[r2SCAN] La3Pd4Sb4 [No. 71]: reflectance (450 nm) = 41 %, reflectance (550 nm) = 43 %, reflectance (633 nm) = 47 %, reflectance (650 nm) = 48 %
[r2SCAN] Au6La5Sr [No. 65]: reflectance (450 nm) = 42 %, reflectance (550 nm) = 66 %, reflectance (633 nm) = 61 %, reflectance (650 nm) = 59 %